Simulation summary

Calculations on CaInSeS (R3m) with DFT-PBEsol yield a lowest zone-centre optic mode frequency (negative when imaginary) of 80.50 cm^-1.